Formula; Space group; Theory; Result
FeV8; I4/mmm, tetragonal; r2SCAN meta-GGA; "energy above hull 2 meV/atom; cohesive energy 4.71 eV/atom; states at Fermi level 1.09 per eV per atom; unenhanced Sommerfeld coefficient 23.04 mJ/(mol K²); density 6.61 g/cm³"
CdNa4Tl3; P-4m2, tetragonal; r2SCAN meta-GGA; "energy above hull 0.0 meV/atom; cohesive energy 1.62 eV/atom; states at Fermi level 0.24 per eV per atom; unenhanced Sommerfeld coefficient 4.56 mJ/(mol K²); density 6.66 g/cm³; formation energy with spin-orbit coupling -0.201 eV/atom"
Al2Ir3Mn; P4/mmm, tetragonal; r2SCAN meta-GGA; "energy above hull 15 meV/atom; cohesive energy 6.15 eV/atom; states at Fermi level 0.21 per eV per atom; unenhanced Sommerfeld coefficient 3.00 mJ/(mol K²); density 13.89 g/cm³; formation energy with spin-orbit coupling -0.827 eV/atom"
LaNi5P3; Cmcm, orthorhombic; r2SCAN meta-GGA; "energy above hull 0.0 meV/atom; cohesive energy 5.01 eV/atom; states at Fermi level 0.64 per eV per atom; unenhanced Sommerfeld coefficient 13.50 mJ/(mol K²); density 7.25 g/cm³"
CaNiSi2Zn; I-4m2, tetragonal; r2SCAN meta-GGA; "energy above hull 31 meV/atom; cohesive energy 4.00 eV/atom; states at Fermi level 0.34 per eV per atom; unenhanced Sommerfeld coefficient 4.05 mJ/(mol K²); density 4.54 g/cm³"
Cl3GaGd3; Pm-3m, cubic; r2SCAN+rVV10; "energy above hull 8 meV/atom; cohesive energy 4.61 eV/atom; states at Fermi level 0.22 per eV per atom; unenhanced Sommerfeld coefficient 3.57 mJ/(mol K²); density 5.95 g/cm³"
Ti2Ni; I4/mmm; r2SCAN meta-GGA; "energy above hull 0.0 meV/atom; cohesive energy 4.95 eV/atom; states at Fermi level 0.67 per eV per atom; unenhanced Sommerfeld coefficient 4.71 mJ/(mol K²); density 5.92 g/cm³"
Br6Hg3U; Pnnm, orthorhombic; r2SCAN+rVV10; "energy above hull 68 meV/atom; cohesive energy 2.65 eV/atom; states at Fermi level 0.10 per eV per atom; unenhanced Sommerfeld coefficient 2.4 mJ/(mol K²); density 6.21 g/cm³; formation energy with spin-orbit coupling -0.939 eV/atom"
NiSn3Zr5; P63/mcm, hexagonal; r2SCAN meta-GGA; "energy above hull 27 meV/atom; cohesive energy 5.38 eV/atom; states at Fermi level 0.89 per eV per atom; unenhanced Sommerfeld coefficient 18.81 mJ/(mol K²); density 7.64 g/cm³; formation energy with spin-orbit coupling -0.617 eV/atom"
Sr2RhZnN; P4/mmm; r2SCAN meta-GGA; "energy above hull 102 meV/atom; cohesive energy 3.54 eV/atom; states at Fermi level 0.35 per eV per atom; unenhanced Sommerfeld coefficient 4.15 mJ/(mol K²); density 5.39 g/cm³"
CuZn5; P-62m; r2SCAN meta-GGA; "energy above hull 0.0 meV/atom; cohesive energy 1.94 eV/atom; states at Fermi level 0.16 per eV per atom; unenhanced Sommerfeld coefficient 2.28 mJ/(mol K²); density 8.06 g/cm³"
A-site-ordered perovskite Cu3Mn4O12Y; Im-3, cubic; r2SCAN+U; "energy above hull 11 meV/atom; states at Fermi level 0.17 per eV per atom; unenhanced Sommerfeld coefficient 8.0 mJ/(mol K²); density 6.01 g/cm³"
Cu4Ni3Zn2; C2/m, monoclinic; r2SCAN meta-GGA; "energy above hull 47 meV/atom; cohesive energy 3.67 eV/atom; states at Fermi level 0.51 per eV per atom; unenhanced Sommerfeld coefficient 10.80 mJ/(mol K²); density 9.09 g/cm³"
AlGaSrZn2; Imm2, orthorhombic; r2SCAN meta-GGA; "energy above hull 9 meV/atom; cohesive energy 2.61 eV/atom; states at Fermi level 0.31 per eV per atom; unenhanced Sommerfeld coefficient 3.60 mJ/(mol K²); density 5.17 g/cm³"
Cu2HfY; P4/mmm, tetragonal; r2SCAN meta-GGA; "energy above hull 59 meV/atom; cohesive energy 4.72 eV/atom; states at Fermi level 0.79 per eV per atom; unenhanced Sommerfeld coefficient 7.44 mJ/(mol K²); density 8.75 g/cm³; formation energy with spin-orbit coupling -0.154 eV/atom"
Se7Sn4U; Cm, monoclinic; r2SCAN+rVV10; "energy above hull 48 meV/atom; cohesive energy 3.91 eV/atom; states at Fermi level 0.31 per eV per atom; unenhanced Sommerfeld coefficient 8.9 mJ/(mol K²); density 6.12 g/cm³; formation energy with spin-orbit coupling -0.678 eV/atom"
CaLaPt10; Pmmm, orthorhombic; r2SCAN meta-GGA; "energy above hull 0.0 meV/atom; cohesive energy 5.95 eV/atom; states at Fermi level 0.64 per eV per atom; unenhanced Sommerfeld coefficient 18.2 mJ/(mol K²); density 16.01 g/cm³; formation energy with spin-orbit coupling -0.685 eV/atom"
Cu4MnPd5; P4/mmm, tetragonal; r2SCAN meta-GGA; "energy above hull 9 meV/atom; cohesive energy 4.15 eV/atom; states at Fermi level 0.33 per eV per atom; unenhanced Sommerfeld coefficient 7.8 mJ/(mol K²); density 10.32 g/cm³"
Al2BaPd5; Immm, orthorhombic; r2SCAN meta-GGA; "energy above hull 71 meV/atom; cohesive energy 4.43 eV/atom; states at Fermi level 0.28 per eV per atom; unenhanced Sommerfeld coefficient 5.20 mJ/(mol K²); density 8.12 g/cm³"
CeCoKS3; Cmcm, orthorhombic; r2SCAN meta-GGA; "energy above hull 32 meV/atom; cohesive energy 4.65 eV/atom; states at Fermi level 0.38 per eV per atom; unenhanced Sommerfeld coefficient 5.34 mJ/(mol K²); density 3.67 g/cm³"
LaZr3; P4/mmm, tetragonal; r2SCAN meta-GGA; "energy above hull 132 meV/atom; cohesive energy 5.12 eV/atom; states at Fermi level 1.29 per eV per atom; unenhanced Sommerfeld coefficient 12.16 mJ/(mol K²); density 6.54 g/cm³"
In3La3NiPt2; P-62m, hexagonal; r2SCAN meta-GGA; "energy above hull 0.0 meV/atom; cohesive energy 4.82 eV/atom; states at Fermi level 0.91 per eV per atom; unenhanced Sommerfeld coefficient 19.17 mJ/(mol K²); density 9.50 g/cm³; formation energy with spin-orbit coupling -0.921 eV/atom"
Pt3Rh; P4/mmm, tetragonal; r2SCAN meta-GGA; "energy above hull 0.0 meV/atom; cohesive energy 5.65 eV/atom; states at Fermi level 1.19 per eV per atom; unenhanced Sommerfeld coefficient 11.24 mJ/(mol K²); density 19.05 g/cm³; formation energy with spin-orbit coupling -0.025 eV/atom"
CrMn3; P-4m2, tetragonal; r2SCAN meta-GGA; "energy above hull 118 meV/atom; cohesive energy 3.17 eV/atom; states at Fermi level 0.50 per eV per atom; unenhanced Sommerfeld coefficient 4.72 mJ/(mol K²); density 6.12 g/cm³"
Ag2IrMg8; C2/m, monoclinic; r2SCAN meta-GGA; "energy above hull 44 meV/atom; cohesive energy 2.59 eV/atom; states at Fermi level 0.34 per eV per atom; unenhanced Sommerfeld coefficient 8.9 mJ/(mol K²); density 4.71 g/cm³; formation energy with spin-orbit coupling -0.177 eV/atom"
Ga2Ni6Sc3; Im-3m, cubic; r2SCAN meta-GGA; "energy above hull 0.0 meV/atom; cohesive energy 4.73 eV/atom; states at Fermi level 0.57 per eV per atom; unenhanced Sommerfeld coefficient 14.7 mJ/(mol K²); density 6.68 g/cm³"
AsInY2; Cmcm, orthorhombic; r2SCAN+rVV10; "energy above hull 39 meV/atom; cohesive energy 4.79 eV/atom; states at Fermi level 0.54 per eV per atom; unenhanced Sommerfeld coefficient 5.08 mJ/(mol K²); density 5.82 g/cm³"
Cr5Rh; P4/mmm, tetragonal; r2SCAN meta-GGA; "energy above hull 79 meV/atom; cohesive energy 3.78 eV/atom; states at Fermi level 0.69 per eV per atom; unenhanced Sommerfeld coefficient 9.72 mJ/(mol K²); density 7.59 g/cm³"
YSc2Al3; P4/mmm; r2SCAN meta-GGA; "energy above hull 27 meV/atom; cohesive energy 4.28 eV/atom; states at Fermi level 0.38 per eV per atom; unenhanced Sommerfeld coefficient 5.34 mJ/(mol K²); density 3.50 g/cm³"
Ni8Sb; I4/mmm, tetragonal; r2SCAN meta-GGA; "energy above hull 56 meV/atom; cohesive energy 4.42 eV/atom; states at Fermi level 1.07 per eV per atom; unenhanced Sommerfeld coefficient 22.59 mJ/(mol K²); density 9.55 g/cm³; formation energy with spin-orbit coupling 0.000 eV/atom"
PdIrTe4; P2/m; r2SCAN+rVV10; "energy above hull 1 meV/atom; cohesive energy 4.02 eV/atom; states at Fermi level 0.33 per eV per atom; unenhanced Sommerfeld coefficient 4.62 mJ/(mol K²); density 9.12 g/cm³; formation energy with spin-orbit coupling -0.339 eV/atom"
Pt6RhSn; P4/mmm, tetragonal; r2SCAN meta-GGA; "energy above hull 51 meV/atom; cohesive energy 5.51 eV/atom; states at Fermi level 0.97 per eV per atom; unenhanced Sommerfeld coefficient 18.32 mJ/(mol K²); density 18.44 g/cm³; formation energy with spin-orbit coupling -0.140 eV/atom"